compound & space group & case & lab value & theory & remark & result \\
\hline
ordered Cs0.25Li0.75Ta0.5Nb0.5S3 & C2/m & - & - & MACE-MPA-0 (machine-learned potential) & - & elastic Debye temperature 318.8 K \\
Fe8O9 & P-1 & - & - & r2SCAN+U & - & mean Bader basin volume (Fe) 8.9 Å³; mean Bader basin volume (O) 12.0 Å³ \\
ordered Rb1.5Li1.5Sb & R-3m & - & - & DFT-HSE06 & - & theoretical least direct gap 1.84 eV; theoretical band gap with spin-orbit coupling 1.57 eV; theoretical least direct gap with spin-orbit coupling 1.68 eV \\
YSc2Pd3 & P4/mmm & +1.6% (001) biaxial strain & - & DFT-PBEsol & - & volume 18.8 Å³ per atom \\
pyrochlore Y2Ge2O7 & Fd-3m & - & - & evGW0 & - & theoretical band gap 6.02 eV \\
Sc3IrC4 & Immm & - & - & DFT-r2SCAN & - & unscreened plasma energy of free electrons 3.70 eV; least unscreened plasma energy over polarisations 1.61 eV; lowest plasmon 14.19 eV; sunlight absorbed by an opaque piece 57 %; daylight through a 10 nm film 32 %; width of hyperbolic range 0.51 eV \\
delafossite AgInO2 & R-3m & neutral O vacancy, O-rich & - & DFT-r2SCAN & - & unrelaxed formation energy 3.79 eV; change of net moment 0.0 μB \\
V2Pd3Pt & Pmm2 & - & - & DFT-r2SCAN & - & largest spin moment within a sphere 1.48 μB \\
Sc4AgInGa2 & R-3m & - & - & DFT-r2SCAN & - & elastic constant (C11) 149 GPa; elastic constant (C12) 58.1 GPa; elastic constant (C13) 41.0 GPa; elastic constant (C33) 161 GPa; elastic constant (C44) 29.6 GPa; elastic constant (C14) -24.5 GPa \\
TaCoGe & Pnma & - & - & r2SCAN + spin-orbit coupling & The undoped crystal's own electrons and holes change the coefficient by 10 μV/K or more up to 10²¹ per cm³ at 300 K, up to 10²¹ at 600 K and up to 10²¹ at 900 K, and the second set's often at heavier doping and lower temperature too. Those values, of which some even have their sign reversed, hang on the overlap, and on giving electrons and holes the same relaxation time. HSE06 gives these bands no gap & undoped conductivity over relaxation time (300 K) 28 ×10¹⁸ per Ω m s; undoped conductivity over relaxation time (600 K) 34 ×10¹⁸ per Ω m s; undoped conductivity over relaxation time (900 K) 40 ×10¹⁸ per Ω m s \\
Sr2VO3(PO4) & Cm & - & - & DFT-r2SCAN & - & elastic constant (C46) 26.1 GPa \\
m-gallium telluride & - & - & formation enthalpy = -78 kJ/mol (298 K, calorimetry) & r2SCAN+rVV10 & - & energy of formation -0.42 eV per atom \\
Sc4VRu5 & P4/mmm & - & - & DFT-r2SCAN & - & mean Bader basin volume (Sc) 9.9 Å³; mean Bader basin volume (V) 9.9 Å³; mean Bader basin volume (Ru) 21.4 Å³ \\
manganese carbodiimide & R-3m & - & - & DFT-r2SCAN & - & electron density of states mass 3.4 m_e; effective density of conduction states at 300 K 1.6e+20 per cm³; distance to the next conduction band of its spin 1.37 eV; hole mass 0.83 m_e; hole density of states mass 1.7 m_e; effective density of valence states at 300 K 5.5e+19 per cm³ \\
Sc4SnGeC & Cmcm & - & - & DFT-r2SCAN & - & field gradient Vzz (C) 0.91 ×10²¹ V/m²; field gradient's asymmetry (C) 0.01 \\
HfZr2InN & P4/mmm & - & - & DFT-r2SCAN & - & plasma frequency 1.95 eV; rms Fermi velocity 2.01 ×10⁵ m/s; resistivity times mean free path 28.2 ×10⁻¹⁶ Ω m²; lowest plasma frequency 1.58 eV; highest plasma frequency 2.11 eV; resistivity times mean free path along best axis 25.1 ×10⁻¹⁶ Ω m² \\
YMg5Au6 & P2/m & - & - & DFT-r2SCAN & - & plasma frequency 5.98 eV; rms Fermi velocity 8.77 ×10⁵ m/s; resistivity times mean free path 12.7 ×10⁻¹⁶ Ω m²; lowest plasma frequency 5.32 eV; highest plasma frequency 6.39 eV; resistivity times mean free path along best axis 11.6 ×10⁻¹⁶ Ω m² \\
silver ditungstate & P-1 & Cl_{O} defect, 2i site at (0.17, 0.51, 0.7) & - & r2SCAN with HSE06 band edges & - & unpaired electrons (charge +1) 0.00; unpaired electrons (charge 0) 1; unpaired electrons (charge -1) 0.00 \\
Rb2AgAs3Se6 & P21/c & Pr on Ag's site, in the growth that favours it most & - & r2SCAN+rVV10 with HSE06 band edges & further charges may be stable & formation energy with Fermi level in mid gap 1.87 eV \\
double perovskite LiLa2IrO6(011) surface & - & outermost layer 2 Li, subsurface O, from the bulk band edges & - & DFT-r2SCAN & - & surface ionization energy 3.15 eV \\
Cd4Hg2STe5 & P3m1 & +2% (0001) biaxial strain & - & DFT-HSE06 & - & volume 34.5 Å³ per atom \\
GdYV2O8 & I-4m2 & - & - & r2SCAN shifted to the HSE06 gap & - & onset of direct absorption at 1 per μm 4.81 eV; theoretical onset above band gap 0.34 eV; onset of direct absorption at 10 per μm 5.22 eV; direct absorption at 589 nm 0.00 per μm; efficiency of an ideal solar cell 0.5 μm thick by direct absorption 0.0 % \\
CsSr2PuO5 & Immm & - & - & r2SCAN+U & - & energy above hull 6 meV/atom; density 6.41 g/cm³ \\
Ag4Sn & I4/m & - & - & rev-vdW-DF2 & doubtful: it includes the strain energy of another functional's geometry & energy of formation -0.02 eV per atom \\
Ti5NbPt6 & Cmmm & - & - & DFT-r2SCAN & - & magnetisation 0.097 T; spin polarisation at Fermi level 10 % \\
Bi2NiTcO6 & P21/c & - & - & r2SCAN+U & - & mean electron mass 0.78 electron masses \\
Hf4NbRh3 & Pmmm & - & - & DFT-r2SCAN & - & states at the Fermi level 0.58 per eV per atom \\
La11Co4Ga9 & Cmmm & - & - & DFT-r2SCAN & - & field gradient Vzz (Co) 8.78 ×10²¹ V/m²; field gradient's asymmetry (Co) 0.66; quadrupole coupling size (Co) 89.2 MHz; highest NQR line (Co) 18.2 MHz \\
GeTa3S6 & P63/mcm & - & - & DFT-HSE06 & - & theoretical band gap with spin-orbit coupling 0.00 eV \\
Ni3IrTe8 & C2/m & - & - & PBEsol+DMFT at 600 K with a fixed double counting & - & magnetic ions' share of the states at the poorer edge of the gap by DMFT, taken as 0 if there is no gap or a wide band sets it 0.00 % \\
Sr2CoTeO6 & P-1 & - & - & r2SCAN+U & has imaginary modes & most imaginary phonon frequency -24 cm-1; highest phonon frequency 751 cm-1 \\
Sc2IrSi2 & P4/mbm & - & - & DFT-r2SCAN & - & permittivity at 633 nm (ε1) 10; permittivity at 633 nm (ε2) 15 \\